Computed values

At the vdW-DF3-opt2 level, orthorhombic SrIBr (strontium bromide iodide) (space group Pnma, no. 62) shows a total spin moment per formula unit of 0.00 μB.
At the DFT (r2SCAN) level, monoclinic Na₄Pu₃MoN₈ (space group Cm, no. 8) shows a magnetic moment of 10.00 μB per formula unit.
At the DFT (r2SCAN) level, trigonal BaGd₂Se₃ (space group P3̄m1, no. 164) (remark: not the ground state) shows a net magnetic moment of 14.25 μB/formula unit.
At the r2SCAN+rVV10 level, monoclinic Y₆RuTe₅ (space group C2/m, no. 12) shows a magnetic moment of 0.00 μB/formula unit.
According to DFT (r2SCAN), monoclinic AcNp₂O₈ (space group C2/m, no. 12) has a magnetic moment of 1.00 μB per formula unit.
According to DFT (r2SCAN), monoclinic Cu₃AsSe₂S₂ (space group C2, no. 5) has a magnetic moment of 0.00 μB per formula unit.
At the r2SCAN+rVV10 level, Li3TaS4 (space group P-43m) shows a magnetic moment of 0.00 μB/formula unit.
According to hybrid DFT (HSE06), GaAsO4 (space group C2221) has a total spin moment per formula unit of 0.00 μB.
According to DFT (r2SCAN), tetragonal Ir₅In₂Ga₄ (space group I4/mmm, no. 139) has a total magnetic moment per formula unit of 0.00 μB.
According to DFT (r2SCAN), monoclinic Eu₂ZnH₄I₂ (space group C2, no. 5) (remark: the magnetic order is undecided) has a net moment of 14.00 μB per formula unit.
At the DFT (r2SCAN) level, K2CuRh3F12 (space group C2/m) shows a magnetic moment of 0.00 μB per formula unit.
According to r2SCAN+U, monoclinic Mg₃Fe₂O₅ (space group Cm, no. 8) (remark: the magnetic order is undecided) has a total magnetic moment of 0.51 μB/formula unit.
At the DFT (r2SCAN) level, tetragonal LiYCo₂F₈ (space group I422, no. 97) shows a magnetic moment of 0.00 μB per formula unit.
At the hybrid DFT (HSE06) level, cubic Cs₂NaTiF₆ (space group Fm3̄m, no. 225) shows a total magnetic moment of 1.0 μB per formula unit.
At the DFT (r2SCAN) level, Ag3Ga2FeSeS5 (space group P1) (remark: another spin order may be lower) shows a net magnetic moment of 5.00 μB/formula unit.
At the r2SCAN+rVV10 level, monoclinic As₂Te₂S (space group C2/m, no. 12) shows a total spin moment per formula unit of 0.00 μB.
According to BEEF-vdW, rhombohedral CoPdNi₂ (space group R3̄m, no. 166) (remark: another spin order may be lower) has a total magnetic moment per formula unit of 3.23 μB.
According to DFT (r2SCAN), Ta3Mo2N2 (space group I4/mmm) has a net moment of 0.00 μB/formula unit.
At the DFT (r2SCAN) level, CsCuSe4 (space group P21) shows a total spin moment of 0.00 μB per formula unit.
At the DFT (r2SCAN) level, tetragonal PbCr₂SnO₆ (space group P4mm, no. 99) (remark: another spin order may be lower) shows a total spin moment of 4.0 μB/formula unit.
According to DFT (r2SCAN), orthorhombic Ba₂ZnGa₂ (space group Immm, no. 71) has a magnetic moment per formula unit of 0.6 μB.
At the revPBE level, hexagonal Rh₃Co₃Al₂ (space group P6̄m2, no. 187) (remark: another spin order may be lower) shows a magnetic moment of 5.33 μB per formula unit.
According to DFT (PBEsol), Gd2MnCo2 (space group Immm) (remark: another spin order may be lower) has a total magnetic moment per formula unit of 11.17 μB.
According to DFT (r2SCAN), tetragonal KTaP₂ (space group I4̄2d, no. 122) has a net magnetic moment per formula unit of 0.00 μB.